| Crystal | Space group | Method | Result |
|---|---|---|---|
| YNi2Ga3 | P6/mmm | r²SCAN | enthalpy of formation -0.50 eV atom⁻¹ |
| Cd2GeAs4 | Pnma | HSE06 with spin–orbit coupling | intrinsic a-axis thermopower at 600 K -151 μV K⁻¹; intrinsic a-axis thermopower at 900 K 26 μV K⁻¹; undoped b-axis Seebeck coefficient at 600 K -327 μV K⁻¹; undoped b-axis Seebeck coefficient at 900 K -277 μV K⁻¹; thermopower S (undoped, c direction, 600 K) -375 μV K⁻¹; thermopower S (undoped, c direction, 900 K) -261 μV K⁻¹ |